crystal	space group	system	theory	remark	result
Fr4PdSi2O7	No. 2	-	r²SCAN	-	mean Bader atomic volume of francium 39.8 Å³; mean Bader atomic volume of palladium 21.5 Å³; mean Bader atomic volume of silicon 2.9 Å³; mean Bader atomic volume of oxygen 17.3 Å³
Ga5P2As2Sb	No. 119	-	GFN1-xTB (tight binding)	-	lowest Γ-point phonon frequency excluding acoustic modes (imaginary reported as negative) 30.70 cm-1
NaZn2GaTe4	No. 121	-	HSE06 with independent particles	-	ε∞ (HSE06-IPA) 6.61; α_HSE06(248 nm) 83.31 per μm
Sc4ZrAl5	No. 123	-	r²SCAN	-	electronic DOS at the Fermi energy 0.49 per eV per atom
Pd2NiGa	No. 123	-	SCAN	-	electronic density of states near the Fermi level (within about 0.2 eV) 0.619 states/eV per atom; average electron speed at the Fermi level 3.228 10⁵ m/s; near-EF spin polarization -66.76 %; maximum local spin moment 0.671 Bohr magnetons
MnW3V8	No. 115	-	PBEsol+DMFT	-	maximum long-time d-shell magnetic moment in the paramagnetic phase 2.309 Bohr magnetons; largest instantaneous d-electron local moment 2.975 Bohr magnetons
Ca2Au3Ga	Cm	-	r²SCAN	-	wavelength of the reflectance dip 560 nm; reflectivity at the dip wavelength 49 %
Ru4Al13	C2/m	(001) surface, ending in Al over Al and 2 Ru and, on the other side, ending in 2 Al over 4 Al	r²SCAN	-	averaged surface energy E_surf 1.68 J/m2; average of the principal surface stresses (mean of both faces, tension positive) 2.3 N/m
Rb2HgTeS	No. 11	-	r2SCAN+rVV10	-	b-axis hole effective mass 0.20 m_0; valence-band hole effective mass at an angle of 2° to c 3.0 m_0; effective hole mass along a direction tilted 2° from the normal to the b–c plane 6.9 m_0
Ba2AgN	No. 63	-	r2SCAN+rVV10	-	solar absorptance at zero transmittance 59 %; VLT (10 nm film) 28 %; hyperbolic window width 0.00 eV; mean ε2 over 800–2500 nm (interband only, no Drude term) 7.4
Li2Ga2Se3S	No. 5	-	r²SCAN	-	energy offset between the first and second valence bands 0.14 eV
NaBa3OsO6	No. 167	-	r²SCAN	-	net magnetization 0.00 Bohr magnetons per atom
TaRuCu4	No. 216	-	SevenNet-0 (machine-learned potential)	-	E_f 0.04 eV per atom
Sr2PtIn3	Cm	-	r²SCAN	-	mass per unit volume 7.21 g/cm^3; decomposition energy (negative if stable) 40 meV per atom; cohesive energy 3.45 eV per atom; DOS(EF) 0.31 per eV per atom
Tl2Ba2CaCu2O8	I4/mmm	-	r2SCAN+U	-	electronic DOS at the Fermi energy 0.069 per eV per atom
Tl3USe3	No. 11	-	r2SCAN+rVV10	-	E_f -0.85 eV per atom
Mn5S8	No. 12	-	HSE06	-	calculated band gap 0.00 eV
SrGeSe2	No. 26	-	r2SCAN+rVV10 and r2SCAN	-	αe 1.03; electron polaron binding energy 22 meV; Fröhlich polaron coupling constant for holes 1.05; binding energy of the hole polaron 23 meV; effective LO phonon energy ħω_LO 21 meV
BaCeCuTeS2	No. 63	-	r2SCAN+rVV10	-	E_f -1.76 eV per atom
HgAsP	No. 160	p-type conduction	HSE06 + SOC	-	Seebeck coefficient at 300 K and a carrier concentration of 1e+18 cm⁻³ 532 μV/K; Seebeck coefficient at 300 K and a carrier concentration of 1e+19 cm⁻³ 334 μV/K; Seebeck coefficient at 300 K and a carrier concentration of 1e+20 cm⁻³ 141 μV/K; Seebeck coefficient at 300 K and a carrier concentration of 1e+21 cm⁻³ 23 μV/K
Fe2Si	No. 164	-	HSE12s	doubtful: the cells may be in different spin or electronic states, so their differences needn't come from the stated change	net magnetization 1.86 Bohr magnetons per atom
AgAu6In	No. 38	-	r²SCAN	-	elastic modulus c44 22.2 GPa; elastic modulus c55 23.7 GPa; elastic modulus c66 29.5 GPa
MgHg3RhNi	No. 12	pressure: 4 GPa	HSE06	without LO-TO splitting	highest-frequency Γ mode without LO–TO splitting 321 cm-1
SnB2O3F2	No. 157	Sb at the Sn position	HSE06	further charges may be stable	(+/0) level relative to the valence band maximum 3.53 eV; (+/0) level's depth below the conduction band minimum 2.28 eV; (0/3−) level relative to the valence band maximum 4.31 eV; (0/3−) level's depth below the conduction band minimum 1.49 eV
Mg2Ni7	C2/m	-	r²SCAN	-	mean Bader atomic volume of magnesium 5.4 Å³; mean Bader atomic volume of nickel 14.1 Å³
CdCrO3	No. 2	-	r2SCAN+U	-	electron band mass 3.20 m_0
Pm-3m YAg(111) on R-3m Bi2Te3(0001)	-	-	r2SCAN+rVV10	-	minimum interfacial distance 3.01 Å
ZnMnO(AsO4)	No. 62	-	r2SCAN+U shifted to the HSE06 gap	-	energy at which direct absorption first reaches 1 per micrometre 3.05 eV; calculated blueshift of the absorption onset from the bandgap 0.47 eV; energy at which direct absorption first reaches 10 per micrometre 3.59 eV; linear absorption coefficient (direct transitions, 589 nm) 0.00 per μm; photovoltaic efficiency limit of a 0.5 μm film from direct optical transitions 3.7 %
Sr4SbP2	No. 122	-	r2SCAN+rVV10	-	main component Vzz of the EFG tensor at Sr -3.10 ×10²¹ V/m²; Sr quadrupolar asymmetry parameter ηQ 0.94; magnitude of the Sr quadrupole coupling constant 22.8 MHz; highest pure quadrupole resonance frequency of strontium 3.52 MHz; main component Vzz of the EFG tensor at Sb 5.29 ×10²¹ V/m²; Sb quadrupolar asymmetry parameter ηQ 0.00
Mg4MnS5	No. 12	-	r²SCAN	-	energy above the ground-state hull 15 meV per atom; cohesive energy 4.03 eV per atom; mass per unit volume 2.95 g/cm^3
Fr2BiCuCl6	No. 225	-	r2SCAN+rVV10	-	band center ε_3p − E_VBM of occupied Cl states -3.69 eV
monoclinic ZrO2	P21/c	Ta on Zr's site next to Y on Zr's site	HSE06	the host may rearrange around Y_Zr(+1)	complex binding energy (isolated defects minus complex) for Fermi level at the host's own trapped hole's level -0.02 eV